First-principles data

TiNi<sub>6</sub>Si in P4/mmm by PET-OMat-S (machine-learned potential) => cell volume V (8 atoms) 89.46 Å³
LiScCu<sub>4</sub> in F-43m by BEEF-vdW => cell volume V (Z = 4) 350.9 Å³, volume per atom 14.62 Å³
Pb2Zn2Se3Te in C2 by DFT (PBEsol) => unit cell volume (16 atoms) 487.1 Å³
tetragonal GeS<sub>2</sub> in I-42d by hybrid DFT (HSE06) => conventional cell volume (12 atoms) 295.3 Å³
Cu<sub>3</sub>AlAs<sub>2</sub> in C2/m by r2SCAN+rVV10 => cell volume V (Z = 16) 1627 Å³
Mn5TeO8 in R-3m by r2SCAN+U => unit cell volume (hexagonal axes) 525.0 Å³, number of formula units Z 3
CoSn<sub>4</sub> in Ccce by DFT (PBEsol) => volume of the conventional unit cell 431.1 Å³, number of formula units Z 4
Re<sub>2</sub>MoO<sub>9</sub> in P-3m1 by MACE-MPA-0 (machine-learned potential) => cell volume V 166.3 Å³, number of formula units Z 1
MnPd<sub>5</sub> in C2/m by hybrid DFT (HSE06) (remark: not the ground state) => unit cell volume 181.1 Å³, number of atoms in the cell 12, volume per atom 15.09 Å³
Ti<sub>3</sub>Mo<sub>2</sub>Cu<sub>5</sub> in P3m1 by DFT (PBEsol) => unit cell volume 137.4 Å³, number of formula units Z 1
BeMg<sub>3</sub>S<sub>3</sub>Se in R3m by PET-OMat-S (machine-learned potential) => unit cell volume (hexagonal axes, 24 atoms) 522.6 Å³
YNbO<sub>4</sub> in P-4m2 by DFT (r2SCAN) => unit cell volume (Z = 1) 68.78 Å³
Y<sub>2</sub>Ir<sub>3</sub>Ge<sub>5</sub> in Ibam by DFT (r2SCAN) => unit cell volume (40 atoms) 717.6 Å³
ordered Rb<sub>1.75</sub>Li<sub>0.25</sub>O in P-43m by DFT (PBEsol) => unit cell volume (12 atoms) 281.0 Å³, volume per atom 23.42 Å³
MgZnGeO<sub>4</sub> in Cm by WC => volume of the conventional unit cell 335.2 Å³, number of atoms in the cell 28
GeW2O7 in P2/c by r2SCAN+U+rVV10 => conventional cell volume 249.0 Å³, number of formula units Z 2
Cd3HgZn6S10 in Pm by PET-MAD-S 1.6+D3(BJ) (machine-learned potential) => unit cell volume 430.1 Å³, number of formula units Z 1, volume per atom 21.51 Å³
Cs<sub>2</sub>Cd<sub>2</sub>I<sub>3</sub>Br<sub>3</sub> in R-3m by DFT-LDA => cell volume V (hexagonal axes) 1052 Å³, number of formula units Z 3
NiAs-type MgTe by LDA+SOC => unit cell volume 100.6 Å³, number of formula units Z 2
GdOs<sub>2</sub>Si<sub>2</sub> in I4/mmm by PET-OMat-S (machine-learned potential) => unit-cell volume (Z = 2) 171.0 Å³
Ga5AlN6 in Cm by RPBE => conventional cell volume (Z = 2) 285.7 Å³, volume per atom 11.91 Å³
Pb<sub>7</sub>STe<sub>6</sub> in R-3m by DFT (PBEsol) => unit cell volume (hexagonal axes) 1352 Å³, number of atoms in the cell 42, volume per atom 32.18 Å³
BaAg<sub>2</sub>SnS<sub>4</sub> in I222 by DFT (PBE) => conventional cell volume 419.5 Å³, number of formula units Z 2, volume per atom 26.22 Å³
PtAuIn in Imma by OFR2 => conventional cell volume 248.4 Å³, number of atoms in the cell 12, volume per atom 20.70 Å³
Hg<sub>3</sub>Be<sub>2</sub>Te<sub>5</sub> in R-3m by DFT (PBEsol) => cell volume (hexagonal axes) 712.7 Å³, number of atoms in the cell 30
Nb<sub>2</sub>RuSi<sub>2</sub> in P4/mbm by DFT (r2SCAN) => unit cell volume (Z = 2) 151.3 Å³
Ta<sub>2</sub>Fe<sub>3</sub>Ni in P6<sub>3</sub>/mmc by DFT (r2SCAN) => cell volume V (Z = 2) 157.2 Å³
9R-BaRuO3 in R-3m by DFT-LDA => unit-cell volume (hexagonal axes, Z = 9) 586.1 Å³
ThSnPo in P4/nmm by r2SCAN+rVV10 => unit-cell volume (Z = 2) 185.7 Å³
TaW<sub>2</sub>B<sub>6</sub> in R-3m by r2SCAN+rVV10 => conventional cell volume (hexagonal axes) 239.2 Å³, number of atoms in the cell 27
RuRh<sub>2</sub>Ni<sub>3</sub>Al<sub>6</sub> in Pmm2 by AM05 => unit cell volume 150.1 Å³, number of atoms in the cell 12
CaTi<sub>2</sub>O<sub>5</sub> in P-1 by DFT (PBEsol) => conventional cell volume (Z = 2) 194.6 Å³